formula  symmetry  system  theory  remark  formation enthalpy [eV per atom]
RhCuGa2  P4222  -  r²SCAN+rVV10  -  -0.44
In2 Pd1 Rh1  P4/mmm, No. 123  -  HSE  doubtful: it includes the strain energy of another functional's geometry  -0.67
Co1 N1 Sr1  Pnma, No. 62  -  r²SCAN  -  -0.56
Nb2 Te9  P$\bar{1}$, No. 2  -  r²SCAN+rVV10  -  -0.33
Fe7 Si1 Ti4  P$\bar{3}$m1, No. 164  -  r²SCAN  -  -0.33
B4 Co3 Fe4 Pt1  Amm2, No. 38  -  GGA-PBEsol  -  -0.29
La1 S4 Sn2  Cmcm, No. 63  -  r²SCAN+rVV10  -  -1.14
Br6 Ca1 Ni1 Rb2  Fm$\bar{3}$m, No. 225  -  r²SCAN+U+rVV10  -  -1.67
ScPdNiGa  P63mc  -  PET-OMat-S (machine-learned potential)  -  -0.69
Cd3 S4 Sr1  P4/mmm, No. 123  -  DFT-LDA  -  -0.98
Bi2 Sc3 Te1  C2/m, No. 12  -  r²SCAN  -  -1.00
ScSe3  Cmcm  -  r²SCAN+rVV10  -  -1.15
ordered Mg$_{0.5}$Hg$_{0.25}$Zn$_{0.25}$S  R3m, No. 160  ordering with R3m symmetry, 10% of pairs unlike  HSE  -  -1.05
BaZnAs  C2/m  -  r²SCAN+rVV10  -  -0.89
Ba1 Bi4 Hg2  Cmmm, No. 65  -  r²SCAN+D3(BJ)  -  -0.27
yttrium indium oxide (YInO$_3$)  R3c, No. 161  -  MACE-MPA-0 (machine-learned potential)  -  -2.68